GaPbCu₆ [Pmm2] was studied in PBEsol, where its unit cell volume (8 atoms) equals 108.2 Å³.

Al₂CS [R3m] was studied in r2SCAN, where its cell volume (hexagonal axes) equals 185.2 Å³, its number of formula units Z equals 3 and its volume per atom equals 15.43 Å³.

Within PBE0, PbCaF₄ [I4₁/amd] is found to have a unit cell volume (24 atoms) of 373.0 Å³.

Within PBEsol, MgIn2Se2Te2 [C2] is found to have a conventional cell volume (Z = 2) of 438.6 Å³.

Within r2SCAN, AuAgK₂S₂ [Pmmn] is found to have a conventional cell volume of 300.9 Å³ and a number of formula units Z of 2.

NiPt₂TiSi₄ [Pm] was studied in MACE-MPA-0 (machine-learned potential), where its cell volume V (8 atoms) equals 116.7 Å³.

Within r2SCAN, Hf₄B₂O [R3̄m] is found to have a cell volume V (hexagonal axes) of 296.3 Å³ and a number of formula units Z of 3.

Within optB88-vdW, NbTa₂Si₂ [P4/mbm] is found to have a volume of the unit cell of 159.8 Å³ and a number of formula units Z of 2.

Within PBE, LiSbO3 [R3c] is found to have a unit cell volume (hexagonal axes) of 319.8 Å³ and a number of formula units Z of 6.

Within r2SCAN, TiFeS [F4̄3m] is found to have a cell volume (Z = 4) of 156.0 Å³.

Within r2SCAN, BaPd2Zn [R-3m] is found to have a unit cell volume (hexagonal axes, Z = 9) of 734.4 Å³.

Within r2SCAN, copper magnesium tin selenide [P4̄2m] is found to have a volume of the conventional unit cell of 191.9 Å³ and a number of atoms in the cell of 8.

Cu₂TlKBr₄ [I222] was studied in r2SCAN, where its volume of the unit cell (Z = 2) equals 490.3 Å³.

B11 ZrAg [P4/nmm] was studied in r2SCAN, where its unit cell volume equals 80.02 Å³ and its number of atoms in the cell equals 4.

Within PBEsol, Sc₃In₅N₈ [P222] is found to have a cell volume V of 240.1 Å³ and a number of formula units Z of 1.

SnGeSTe [R3m] was studied in rev-vdW-DF2, where its unit-cell volume (hexagonal axes, 12 atoms) equals 329.8 Å³.